First-principles data

- tricalcium uranate (R-3), T/K = 600: DFT-r2SCAN phonon frequency at 50% of cumulative κ<sub>lat</sub> (grain size 100 nm) 64 1/cm, phonon frequency at 90% of cumulative κ<sub>lat</sub> (grain size 100 nm) 284 1/cm
- FeTiSbO<sub>6</sub> (P4<sub>2</sub>nm), T/K = 300: r2SCAN+U phonon frequency at 50% of cumulative κ<sub>lat</sub> (grain size 100 nm) 111 1/cm, phonon frequency at 90% of cumulative κ<sub>lat</sub> (grain size 100 nm) 283 1/cm
- ordered Ba<sub>0.5</sub>Sr<sub>0.5</sub>Te (R-3m), T/K = 300: r2SCAN+rVV10 phonon frequency at 50% of cumulative κ<sub>lat</sub> (grain size 100 nm) 60 1/cm, phonon frequency at 90% of cumulative κ<sub>lat</sub> (grain size 100 nm) 92 1/cm
- La2Zr2O7 (C2/m), at 300 K: DFT-r2SCAN phonon frequency at 50% of cumulative κ<sub>lat</sub> (grain size 100 nm) 57 1/cm, phonon frequency at 90% of cumulative κ<sub>lat</sub> (grain size 100 nm) 263 1/cm